Calculated properties

| formula | symmetry | system | functional | remark | result |
|---|---|---|---|---|---|
| BaAgTeF | P4/nmm | missing Ag atom | r2SCAN+rVV10 with HSE06 band edges | - | (0/1−) defect level above the top of the valence band 0.07 eV; (0/1−) defect level below the bottom of the conduction band 2.45 eV |
| h-BN | - | vacancy–vacancy complex (v_B–v_N) | PBE0 | the host may rearrange around v_B–v_N(+2); the host may rearrange around v_B–v_N(+1) | (2+/1+) defect level above the top of the valence band 0.59 eV |
| wolframite InTaO4 | P2/c | Ti on Ta's site | HSE | - | (3+/2+) defect level above the top of the valence band 0.77 eV; (3+/2+) defect level below the bottom of the conduction band 4.53 eV; (0/1−) defect level above the top of the valence band 1.12 eV; (0/1−) defect level below the bottom of the conduction band 4.18 eV; (1−/2−) defect level above the top of the valence band 5.17 eV; (1−/2−) defect level below the bottom of the conduction band 0.13 eV |
| B-Ta₂O₅ | - | interstitial F | r2SCAN with HSE06 band edges | - | (3+/2+) defect level above the top of the valence band 0.92 eV; (3+/2+) defect level below the bottom of the conduction band 3.77 eV |
| ZrTiO₄ | P2/c | missing O atom, 4g site at (0.24, 0.08, 0.59) | r2SCAN with HSE06 band edges | further charges may be stable | (2+/1+) defect level above the top of the valence band 3.68 eV; (2+/1+) defect level below the bottom of the conduction band 1.07 eV; (1+/0) defect level above the top of the valence band 4.00 eV; (1+/0) defect level below the bottom of the conduction band 0.74 eV |
| beta-Li₃TaO₄ | - | interstitial Li | r2SCAN with HSE06 band edges | - | (1+/0) defect level above the top of the valence band 4.98 eV; (1+/0) defect level below the bottom of the conduction band 1.24 eV |
| Sr₂Ge₃O₈ | C2/m | interstitial H | DD-RSH-CAM | - | (1+/1−) defect level above the top of the valence band 5.09 eV; (1+/1−) defect level below the bottom of the conduction band 1.38 eV |
| SnGe₃O₈ | Immm | Sb on the Sn site | HSE | further charges may be stable | (1+/0) defect level above the top of the valence band 3.28 eV; (1+/0) defect level below the bottom of the conduction band 0.02 eV |
| 2H-MoS2 | P63/mmc | Cr on Mo's site | r2SCAN+rVV10 with HSE06 band edges | - | (0/1−) defect level above the top of the valence band 1.10 eV; (0/1−) defect level below the bottom of the conduction band 0.38 eV |
| Ba₃In₂O₆ | I4/mmm | Cl on the O site, 4e Wyckoff site, (x, y, z) = (0, 0, 0.3) | HSE | - | (1+/0) defect level above the top of the valence band 2.09 eV; (1+/0) defect level below the bottom of the conduction band 0.01 eV |
| YIn3S6 | P21/m | In on Y's site | DD-RSH-CAM | - | (2+/0) defect level above the top of the valence band 0.91 eV; (2+/0) defect level below the bottom of the conduction band 1.25 eV; (0/1−) defect level above the top of the valence band 1.57 eV; (0/1−) defect level below the bottom of the conduction band 0.59 eV; (1−/2−) defect level above the top of the valence band 1.77 eV; (1−/2−) defect level below the bottom of the conduction band 0.39 eV |
| BiGaTe | Cm | missing Te atom, position 2a, x/a = 0.78, y/b = 0, z/c = 0.21 | HSE | - | (2+/0) defect level above the top of the valence band 0.20 eV; (2+/0) defect level below the bottom of the conduction band 1.30 eV; (0/1−) defect level above the top of the valence band 0.94 eV; (0/1−) defect level below the bottom of the conduction band 0.55 eV; (1−/2−) defect level above the top of the valence band 1.29 eV; (1−/2−) defect level below the bottom of the conduction band 0.20 eV |